First-principles data

## triclinic Re2SSe3 (P-1)
HSE06+D3 results
volume: 20 Å³ per atom